Computed values

YPtSn2 in #63 was studied in r²SCAN, where its imaginary dielectric function ε2 (interband only) at 0.5 eV equals 31, its imaginary dielectric function ε2 (interband only) at 0.75 eV equals 36, its imaginary dielectric function ε2 (interband only) at 1 eV equals 33, its imaginary dielectric function ε2 (interband only) at 1.25 eV equals 25, its imaginary dielectric function ε2 (interband only) at 1.5 eV equals 19 and its imaginary dielectric function ε2 (interband only) at 2 eV equals 18. Within r²SCAN, trirutile magnesium tantalate (absolute temperature 600 K) is found to have a lattice contribution to the thermal conductivity parallel to a of 3.3 W/m-K, a LTC along the b-axis of 3.3 W/m-K and a LTC along the c-axis of 3.2 W/m-K. GeSiO4 in Cmmm (temperature: 300, grain: 20) was studied in r²SCAN, where its c-axis lattice thermal conductivity at 300 K from the Boltzmann transport equation with r2SCAN equals 68.04 W/m-K. ScGaAl2 in #123 was studied in r²SCAN, where its lightness in the CIE L*a*b* color space equals 84, its CIELAB red-green coordinate a* equals -3, its b* (CIELAB color) equals -2 and its chroma in the CIE L*a*b* colour space equals 3. CuAu-I-type Ga2SbAs (absolute temperature 300 K) was studied in r2SCAN+rVV10, where its Λ_median of heat-carrying phonons equals 210 nm, its median phonon group velocity (heat-carrying modes) equals 2.3 km/s and its τ_median of heat-conducting phonons equals 94 ps. cobalt monoboride (CoB) in #141 (biaxial ε∥ = -1%, (001) plane) was studied in PBEsol+DMFT, where its largest lasting magnetic moment of any d shell in the paramagnetic regime equals 0.165 Bohr magnetons, its instantaneous d-shell moment (maximum over sites) equals 1.411 Bohr magnetons and its QP mass enhancement equals 1.369. K2Li2TiTe4 in #21 was studied in r2SCAN+D3(BJ)-ATM (remark: doubtful), where its mean clamped-ion dielectric constant equals 5.105 and its n_avg (long-wavelength limit, mean over directions) equals 2.259. CuGa2AsSe2 in #119 (absolute temperature 600 K) was studied in r²SCAN, where its Λ_median of heat-carrying phonons equals 55 nm, its median phonon group velocity (heat-carrying modes) equals 2.3 km/s and its τ_median of heat-conducting phonons equals 19 ps. Within r2SCAN+rVV10, tetragonal SnO(001) on a hexagonal SrAgP(10-10) substrate is found to have a work of separation per unit area of 0.44 J/m^2, a minimum distance across the interface d_min of 2.62 angstrom and an interfacial dipole shift of 0.07 eV. Within r²SCAN, Pd12Cu3In in #123 is found to have a plasma frequency ωp of 5.24 eV, a Fermi velocity vF (rms) of 3.80 ×10⁵ m/s, an electrical resistivity times electron MFP of 8.56 ×10⁻¹⁶ Ω m², a minimum plasma frequency of 5.05 eV, a max. plasma freq. of 5.33 eV and a ρλ along the most favorable axis of 8.10 ×10⁻¹⁶ Ω m². Within r²SCAN, NbAl12 in #204 is found to have a shear modulus μ of 27.2 GPa, a modulus of elasticity of 73.6 GPa, a Poisson's ratio ν of 0.35, a calculated density of 3.12 g cm⁻³, a bulk modulus under hydrostatic loading of 82.3 GPa and a Ranganathan–Ostoja-Starzewski anisotropy index of 0.28. The (10-12) surface plane of SrSiTeO6 in #149 was studied in r²SCAN (remark: may be polar), where its γ_surf equals 1.12 J/m^2. Within r²SCAN, cesium hexafluoroosmate(IV) (Cs2OsF6) in #164 is found to have a stiffness coefficient c11 of 45.1 GPa, a stiffness coefficient c12 of 20.5 GPa, a stiffness coefficient c13 of 17.5 GPa, a stiffness coefficient c33 of 31.6 GPa, a stiffness coefficient c44 of 12.0 GPa and a stiffness coefficient c14 of -2.3 GPa. TaMo2N in #65 was studied in SevenNet-l3i5 (machine-learned potential), where its frequency of the lowest Γ-point optical mode (negative values denote imaginary frequencies) equals 41.92 cm^-1. Within r2SCAN + SOC, Ba2CaSnSe4 in P2/m is found to have an undoped electrical conductivity over relaxation time at 900 K of 0.00023 ×10¹⁸ per Ω m s. Within r²SCAN, CsRbHgF6 in #156 is found to have an average on-site plus induced spin moment μs per Hg of 2 Bohr magnetons.